Calculations on Sr2Ir3PtSb4 in P-4m2 with DFT-r2SCAN yield a color coordinate L* of 72, a CIELAB a* of 3, a colour coordinate b* of 5 and a chroma (C*ab) of 6.
Calculations on Sn2OS3 in No. 10 with r²SCAN+rVV10 yield a density ρ of 4.78 g/cc, a signed distance to the hull of all other phases (positive above) of 56 meV per atom and a cohesive energy Ec of 3.99 eV per atom.
Calculations on In4AlN3As2 in No. 8 with DFT (LDA) yield a mean density of states in a window of roughly ±0.2 eV centred on EF of 0.083 states/eV per atom.
Calculations on LiCuInF6 in No. 102 with r²SCAN+U yield a distance to the convex hull of 20 meV per atom and a density ρ of 4.70 g/cc.
Calculations on Heusler DyPd2Sn with DFT-r2SCAN yield a color coordinate L* of 77, a CIELAB a* of -6, a colour coordinate b* of 29 and a chroma (C*ab) of 30.
Calculations on holes in Cu2CdSnTe3S in Cm with HSE06 + spin-orbit coupling yield a max. power factor/τ (Seebeck magnitude ≥ 100 μV/K, T = 300 K) of 5.0 ×10¹⁰ W/(m K² s) and a max. power factor/τ (Seebeck magnitude ≥ 100 μV/K, T = 600 K) of 21 ×10¹⁰ W/(m K² s).
With r²SCAN+U, we obtain for Mn3Fe2O8 in C2/m a Fe atomic magnetic moment μ(Fe) of -3.39 μB.
With DFT-r2SCAN, we obtain for Ruddlesden-Popper SrLa2Al2O7 an average volume per atom of 12.1 Å^3/atom.
With HSE06 + spin-orbit coupling, we obtain for hole transport in NbP in No. 109 a maximum power factor divided by relaxation time at room temperature of 14 ×10¹⁰ W/(m K² s), a maximum power factor divided by relaxation time at 600 K of 34 ×10¹⁰ W/(m K² s) and a maximum power factor divided by relaxation time at 900 K of 45 ×10¹⁰ W/(m K² s).
Calculations on Ba5Al2As6 in No. 55 with r²SCAN+rVV10 yield an elastic stiffness C11 of 101 GPa, an elastic stiffness C12 of 18.8 GPa, an elastic stiffness C13 of 19.9 GPa, an elastic stiffness C22 of 70.2 GPa, an elastic stiffness C23 of 26.7 GPa and an elastic stiffness C33 of 79.9 GPa.
Calculations on the (010) surface of RaBiO2Br in Cmcm with r²SCAN+rVV10 yield a γ_surf of 0.43 J m-2.
Calculations on CuAlTeSe in No. 9 with DFT-r2SCAN yield an average linear thermal expansivity at room temperature of 9.8 ×10⁻⁶ K⁻¹, a mean coefficient of linear thermal expansion from 300 to 1000 K of 10.4 ×10⁻⁶ K⁻¹, a full-QHA average linear expansion coefficient α at room temperature of 10.4 ×10⁻⁶ K⁻¹, an average Gruneisen parameter at room temperature of 1.15, a thermal pressure coefficient γV at room temperature of 1.8 MPa/K and a ZPE-induced relative change in equilibrium volume of 0.47 % of volume.
With r²SCAN+rVV10, we obtain for ordered ZrSe0.5S1.5 in No. 12 (temperature: 300 K) a phonon frequency at 50% of cumulative κ_lat (grain size 100 nm) of 65 cm-1 and a phonon frequency at 90% of cumulative κ_lat (grain size 100 nm) of 129 cm-1.
Calculations on Rb3LiPu2O9 in No. 164 with DFT-r2SCAN yield a CBM effective mass of 4.00 m₀.
Calculations on Y8Ge5As in No. 82 with DFT-r2SCAN yield a μ0M of 0.016 T and a P(EF) of 25 %.
With DFT-r2SCAN, we obtain for the (111) surface of AlNbO4 in P2/c (ending in O over O and O, from the bulk band edges) a CBM depth below vacuum of 3.96 eV.
Calculations on a freestanding sheet of SnS2 in No. 166 (2 monolayers) with TASK yield a hole effective mass (harmonic mean over directions) of 0.543 m₀.
With DFT-r2SCAN, we obtain for ZrPd7Sb2 in I4/mmm (remark: metallic, and in good metals electrons carry most of the heat) a Pugh ratio (K/G) of 3.16, a longitudinal speed of sound of 4.56 km/s, a sound velocity vT (shear mode) of 2.15 km/s, an average sound velocity of 2.42 km/s, a Debye temp. of 275 K and a lower limit of lattice thermal conductivity of 0.72 W/(m·K).
With r²SCAN+rVV10, we obtain for BaLaPt2Sb2 in P-3m1 an unscreened plasma frequency of 3.37 eV, a root-mean-square Fermi velocity of 6.95 ×10⁵ m/s, a bulk resistivity × electron mean free path of 31.2 ×10⁻¹⁶ Ω m², an ωp,min of 0.44 eV, an ωp,max of 4.12 eV and a ρ × λ (best axis) of 21.0 ×10⁻¹⁶ Ω m².
With DFT-HSE06, we obtain for CsLuCdTe3 in Cmcm a ΔEf of -1.23 eV per atom.
With OFR2, we obtain for Hf3NbN4 in No. 15 a mean density of states in a window of roughly ±0.4 eV centred on EF of 0.305 states/eV per atom.
With DFT-r2SCAN, we obtain for B on Si's site next to C on Si's site in zinc-blende SiGe in F-43m (an ordered alloy) (remark: B_Si–C_Si(-1) can rearrange into a lower defect) a minimum computed energy of the pair at 5.55 Å relative to the pair at its shortest separation (total charge -1) of -0.09 eV.
With optB88-vdW, we obtain for the neutral V_Au defect in Mg4Sc5Au in No. 123 (40-site supercell) a mean density of states in a window of roughly ±0.4 eV centred on EF of 1.126 states/eV per atom.
With r²SCAN+rVV10 with HSE06 band edges, we obtain for the V_H defect in rock-salt RbH (equilibrated with the crystal's decomposition phases) a formation energy (charge +1, Fermi level at VBM) of -1.92 eV, a formation energy (charge 0, Fermi level at VBM) of 0.48 eV and a formation energy (charge -1, Fermi level at VBM) of 4.39 eV.